Simulation summary

| crystal | space group | functional | net moment [μB/atom] |
|---|---|---|---|
| monoclinic AlTeI | P2<sub>1</sub>/m | r2SCAN+rVV10 | 0.00 |